r²SCAN predicts that PdHgCu₂O₄ (C2, #5) has a total spin moment per formula unit of 0.00 μB.

r²SCAN predicts that Zr2AlN (P63/mmc) has a total spin moment per formula unit of 0.00 μB.

HSE predicts that colquiriite-type GaCaLiF₆ has a total spin moment per formula unit of 0.00 μB.

HSE06+D3 predicts that CdLiNaGeS₄ (Pc, #7) has a total spin moment per formula unit of 0.00 μB.